{"formula": "Ba3O15Ta4Ti", "sg": "#7", "xc": "r2SCAN shifted to the HSE06 gap", "refractive index n_b at 589 nm": 2.15, "refractive index along the c axis at 589 nm": 2.17, "RI at 589 nm (along a)": 2.20}
{"formula": "Ag2HgS3SiTe", "sg": "#8", "xc": "r2SCAN+rVV10 shifted to the HSE06 gap", "refractive index n_b at 589 nm": 2.83, "refractive index (589 nm, 55° from c)": 3.02, "refractive index at 589 nm in a direction 21° from the a axis": 3.23}
{"formula": "IrTe2Cl", "sg": "R3m", "xc": "r2SCAN shifted to the HSE06 gap + spin-orbit coupling", "n_o(589 nm)": 4.56, "refractive index along the c axis at 589 nm": 3.47}
{"formula": "AgBaLaS3", "sg": "#12", "xc": "r2SCAN+rVV10 shifted to the HSE06 gap", "refractive index at 589 nm normal to the bc plane": 2.55, "refractive index along the c axis at 589 nm": 2.60, "refractive index n_b at 589 nm": 2.64}
{"formula": "CaCeNb2O8", "sg": "#82", "xc": "r2SCAN shifted to the HSE06 gap", "n_o(589 nm)": 2.34, "refractive index along the c axis at 589 nm": 2.26}
{"formula": "Li2CeCmMo4O16", "sg": "#81", "xc": "r2SCAN+U shifted to the HSE06 gap", "n_o(589 nm)": 2.16, "refractive index along the c axis at 589 nm": 2.10}
{"formula": "Ba2H8Zr", "sg": "#62", "xc": "r2SCAN shifted to the HSE06 gap", "RI at 589 nm (along a)": 2.10, "refractive index n_b at 589 nm": 2.07, "refractive index along the c axis at 589 nm": 2.11}
{"formula": "Cd2NpO8Pa", "sg": "#65", "xc": "r2SCAN shifted to the HSE06 gap", "RI at 589 nm (along a)": 2.28, "refractive index n_b at 589 nm": 2.09, "refractive index along the c axis at 589 nm": 2.37}
{"formula": "Br4Cl3Cs3Pb2", "sg": "#44", "xc": "r2SCAN shifted to the HSE06 gap + spin-orbit coupling", "RI at 589 nm (along a)": 2.05, "refractive index n_b at 589 nm": 2.05, "refractive index along the c axis at 589 nm": 2.32}
{"formula": "CsCuH2", "sg": "#166", "xc": "r2SCAN shifted to the HSE06 gap", "n_o(589 nm)": 2.51, "refractive index along the c axis at 589 nm": 2.39}
{"formula": "Na2CdPdCl6", "sg": "P1", "xc": "r2SCAN+rVV10 shifted to the HSE06 gap", "refractive index at 589 nm in a direction 58° from the a axis": 1.79, "real part of the refractive index at 589 nm with the electric field 30° off the b axis": 1.97, "refractive index at 589 nm in a direction 42° from the a axis": 2.02}
{"formula": "Ho4N2S3", "sg": "#12", "xc": "r2SCAN shifted to the HSE06 gap", "refractive index (589 nm, 49° from c)": 2.50, "refractive index at 589 nm in a direction 11° from the a axis": 2.55, "refractive index n_b at 589 nm": 2.56}
{"formula": "AsPbRb", "sg": "#186", "xc": "r2SCAN+rVV10 shifted to the HSE06 gap", "n_o(589 nm)": 4.15, "refractive index along the c axis at 589 nm": 2.95}
{"formula": "O4PbRb4", "sg": "#2", "xc": "r2SCAN shifted to the HSE06 gap", "refractive index (589 nm, 41° from c)": 1.81, "real part of the refractive index at 589 nm with the electric field 6° off the b axis": 1.83, "refractive index at 589 nm in a direction 40° from the a axis": 1.86}
{"formula": "BiGaS3", "sg": "#40", "xc": "r2SCAN shifted to the HSE06 gap + spin-orbit coupling", "RI at 589 nm (along a)": 3.31, "refractive index n_b at 589 nm": 3.23, "refractive index along the c axis at 589 nm": 3.18}
{"formula": "O12Pb2V5", "sg": "#13", "xc": "r2SCAN+U shifted to the HSE06 gap", "589 nm index of refraction with vibration direction approximately normal to (100)": 2.10, "refractive index (589 nm, 6° from c)": 2.12, "refractive index n_b at 589 nm": 2.36}